Crystal & Symmetry & Method & Result \\
\hline
Cu6Fe2S12Sn3Zn & I-4, #82 & r²SCAN & volume of the conventional unit cell (Z = 2) 948.0 Å³ \\
Co4Ir8MoTa3 & Cm, #8 & PBEsol & volume of the conventional unit cell (32 atoms) 437.1 Å³ \\
In2Sn7Te10 & P4/mmm, #123 & r²SCAN+rVV10 & volume of the conventional unit cell 1206 Å³; number of formula units Z 2 \\
InTiV2 & Fm-3m, #225 & r²SCAN & volume of the conventional unit cell 271.7 Å³; number of atoms in the cell 16 \\
Heusler PbPd2U & - & r²SCAN & volume of the conventional unit cell (16 atoms) 333.6 Å³ \\
As2BaCuO7 & P21/c, #14 & r²SCAN & volume of the conventional unit cell (Z = 4) 641.5 Å³ \\
K5LiSe3 & P-62m, #189 & PBEsol & volume of the conventional unit cell (9 atoms) 310.8 Å³ \\
AsCsSr & P4/nmm, #129 & rSCAN & volume of the conventional unit cell (Z = 2) 250.3 Å³; volume per atom 41.72 Å³ \\
AuLi2O4Si & C2/c, #15 & r²SCAN & volume of the conventional unit cell (32 atoms) 359.7 Å³ \\
BaO8P2Se & C2/m, #12 & MS0 & volume of the conventional unit cell 336.9 Å³; number of formula units Z 2 \\
indium monotelluride (InTe) & Pm-3m, #221 & PBEsol & volume of the conventional unit cell 54.28 Å³; number of atoms in the cell 2; volume per atom 27.14 Å³ \\
CLaN4Sc3Ta & C2/m, #12 & r²SCAN & volume of the conventional unit cell 516.4 Å³; number of formula units Z 4 \\
aluminum monoselenide (AlSe) & Pnnm, #58 & PET-MAD-S 1.6 (machine-learned potential) & volume of the conventional unit cell 211.6 Å³; number of formula units Z 4; volume per atom 26.45 Å³ \\
AgSSb & Pnma, #62 & PET-MAD-S 1.6 (machine-learned potential) & volume of the conventional unit cell (12 atoms) 323.4 Å³ \\
AlGaNa2Te4 & I-42m, #121 & r²SCAN-L & volume of the conventional unit cell 461.7 Å³; number of formula units Z 2 \\
Mo2S3Te & P-6m2, #187 & LDA & volume of the conventional unit cell 224.1 Å³; number of formula units Z 2 \\
zinc indate (ZnIn2O4) & Imma, #74 & PBEsol & volume of the conventional unit cell (Z = 4) 353.4 Å³; volume per atom 12.62 Å³ \\
As3BaCu2Zn2 & Cmcm, #63 & r²SCAN & volume of the conventional unit cell 634.6 Å³; number of atoms in the cell 32 \\
Ag5Cl4H & I4/mmm, #139 & PET-MAD-S 1.6 (machine-learned potential) & volume of the conventional unit cell 387.8 Å³; number of formula units Z 2; volume per atom 19.39 Å³ \\
LiZrSe2 & P-3m1 & r²SCAN+rVV10 & volume of the conventional unit cell (Z = 1) 79.64 Å³; volume per atom 19.91 Å³ \\
Ru2SiTi2 & P21/m, #11 & r²SCAN & volume of the conventional unit cell 562.8 Å³; number of atoms in the cell 40; volume per atom 14.07 Å³ \\
Y3TaS7 & Cmcm & r²SCAN & volume of the conventional unit cell (44 atoms) 1019 Å³ \\
CrIr2 & Cm, #8 & HSE06 & volume of the conventional unit cell 156.9 Å³; number of atoms in the cell 12; volume per atom 13.07 Å³ \\
Na3SiTe3 & C2/m, #12 & r²SCAN & volume of the conventional unit cell (Z = 4) 865.8 Å³ \\